DFT-r2SCAN gives MgZnSiO4 in Cm a mean distance from the Si site to its 6 nearest neighbours of 1.830 Å.